Calculated properties

crystal	symmetry	functional	result
Li2InAlS4	Pc	r2SCAN	unit cell volume 341.4 Å³; number of atoms in the cell 16
EuCd2As2	P-3m1	MACE-MPA-0 (machine-learned potential)	unit cell volume 127.6 Å³; number of formula units Z 1
TaW2	Fmmm	LDA	unit cell volume (12 atoms) 191.1 Å³; volume per atom 15.92 Å³
zirconium(IV) selenide	R-3m	r²SCAN+rVV10	unit cell volume (hexagonal axes) 237.9 Å³; number of atoms in the cell 9
cadmium metasilicate	R-3	PBEsol	unit cell volume (hexagonal axes) 311.8 Å³; number of formula units Z 6
Pd2Cu5Hg2	Cmmm	r2SCAN	conventional cell volume 262.8 Å³; number of atoms in the cell 18
Ag2AlO4	I41/a	r2SCAN	cell volume V 312.3 Å³; number of atoms in the cell 28
TlPt2Se3	P-3m1	r²SCAN+rVV10	unit-cell volume (Z = 2) 276.2 Å³
K2PbF6	P31c	r2SCAN	cell volume V (18 atoms) 302.4 Å³; volume per atom 16.80 Å³
Ni3Cu	I4/mmm	PBE	unit cell volume (Z = 2) 89.01 Å³
sodium metagallate	P4/mmm	PBE+rVV10L	volume of the unit cell (4 atoms) 40.61 Å³
BaF2	P6222	PBE	unit cell volume (Z = 3) 158.1 Å³; volume per atom 17.57 Å³
KNa2Au3P2	R-3m	r2SCAN	volume of the conventional unit cell (hexagonal axes, Z = 3) 558.9 Å³; volume per atom 23.29 Å³
PbGe2Te3	Immm	PBEsol	volume of the conventional unit cell (Z = 2) 340.1 Å³
Hg2Zn3STe4	R3m	r²SCAN+rVV10	volume of the conventional unit cell (hexagonal axes) 864.1 Å³; number of formula units Z 3
CeRhGe	Pnma	r2SCAN	unit cell volume 234.0 Å³; number of formula units Z 4; volume per atom 19.50 Å³
Rb2NaTlF6	Fm-3m	PBE0	cell volume V (Z = 4) 698.4 Å³; volume per atom 17.46 Å³
AlGaPSb	Pmc21	PBEsol+D3(BJ)	cell volume 189.5 Å³; number of formula units Z 2; volume per atom 23.69 Å³
orthorhombic lanthanum indium oxide	-	r2SCAN	unit cell volume 282.1 Å³; number of atoms in the cell 20
Mg2Mn3O8	R-3m	r²SCAN+U	unit cell volume (hexagonal axes, 39 atoms) 412.6 Å³; volume per atom 10.58 Å³
Ba2Mg5Zn5	Pmmm	r2SCAN	unit-cell volume 289.0 Å³; number of atoms in the cell 12; volume per atom 24.08 Å³
C17H15NO	P-1	r²SCAN+rVV10	unit cell volume (Z = 2) 609.3 Å³
NaTiBi	I4/mmm	r²SCAN+rVV10	unit cell volume (Z = 4) 304.2 Å³
MgCd2O3	P3m1	PBE	volume of the unit cell 91.62 Å³; number of formula units Z 1
Mo3Ru4Zn	R-3m	r2SCAN	cell volume V (hexagonal axes) 344.6 Å³; number of atoms in the cell 24; volume per atom 14.36 Å³
Sr4(CN2)N2	Pnma	r2SCAN	volume of the unit cell (Z = 4) 675.0 Å³; volume per atom 18.75 Å³
Eu2Cl3F	Pn-3m	PBEsol	unit cell volume 290.3 Å³; number of atoms in the cell 12; volume per atom 24.19 Å³
Ge2SnCl7F	Cm	r²SCAN+rVV10	unit cell volume (Z = 2) 555.0 Å³
Ca3Ag3Sb2As	P-62m	PET-OMAD-S+D3(BJ) (machine-learned potential)	cell volume V 194.4 Å³; number of formula units Z 1; volume per atom 21.60 Å³
CdHgS2	R3m	Stillinger-Weber (force field)	unit cell volume (hexagonal axes) 299.8 Å³; number of atoms in the cell 12
BaCdO2	R-3m	LAK	unit cell volume (hexagonal axes) 208.4 Å³; number of atoms in the cell 12
PbZn2SeTe2	Cm	SevenNet-0 (machine-learned potential)	unit-cell volume 766.2 Å³; number of atoms in the cell 24